According to AM05, tetragonal Ti₈CuNi₂Pt (I4/mmm, tetragonal) has a unit cell volume of 353.2 Å³ and a number of atoms in the cell of 24.

At the PET-OMat-S (machine-learned potential) level, monoclinic MgPSe₂Br (C2/m, monoclinic) shows a conventional cell volume of 529.0 Å³ and a number of atoms in the cell of 20.

According to HSE06, tetragonal CaSiP₂ (I-42d, tetragonal) has a unit-cell volume (Z = 4) of 346.2 Å³.

At the SOGGA11 level, tetragonal Ni₄AgSn₂Sb (I4/mmm, tetragonal) shows a volume of the conventional unit cell of 296.2 Å³ and a number of formula units Z of 2.

According to r2SCAN+rVV10, rock-salt SnTe (Fm-3m) has a unit-cell volume of 253.5 Å³ and a number of atoms in the cell of 8.

At the PBE+D3(BJ) level, monoclinic ZrTiSn₂Te₈ (P2/m, monoclinic) shows a unit-cell volume of 355.4 Å³, a number of formula units Z of 1 and a volume per atom of 29.62 Å³.

At the PBEsol level, C54 TiGe2 (Fddd) shows a volume of the conventional unit cell (24 atoms) of 372.0 Å³ and a volume per atom of 15.50 Å³.

At the r2SCAN+rVV10 level, Rb3K2TlBr6 (C2/m) shows a unit-cell volume of 903.6 Å³ and a number of atoms in the cell of 24.

According to r²SCAN, BaV3Au (P4/nmm) has a cell volume (10 atoms) of 222.0 Å³ and a volume per atom of 22.20 Å³.

At the PET-MAD-S 1.6 (machine-learned potential) level, K2PdH4 (I4/mmm) shows a unit cell volume of 258.8 Å³ and a number of formula units Z of 2.

At the r2SCAN+rVV10 level, orthorhombic CsLiUSe₃ (Cmcm, orthorhombic) shows a cell volume (24 atoms) of 718.1 Å³.

According to r²SCAN, 36R-ZnS (R3m, rhombohedral) has a unit-cell volume (hexagonal axes) of 1406 Å³, a number of atoms in the cell of 72 and a volume per atom of 19.53 Å³.

At the r²SCAN level, hexagonal IrZnIn₂ (P6₃/mmc, hexagonal) shows a conventional cell volume (Z = 2) of 147.1 Å³ and a volume per atom of 18.39 Å³.

According to optB86b-vdW, trigonal AsTe₂ (P-3m1, trigonal) has a conventional cell volume (Z = 1) of 83.97 Å³ and a volume per atom of 27.99 Å³.

According to PET-OMAD-S (machine-learned potential), delafossite LaCuO₂ has a unit cell volume (hexagonal axes) of 216.1 Å³, a number of atoms in the cell of 12 and a volume per atom of 18.01 Å³.

At the r²SCAN level, LaTa2Ge2 (I4/mmm) shows a cell volume V of 207.1 Å³ and a number of formula units Z of 2.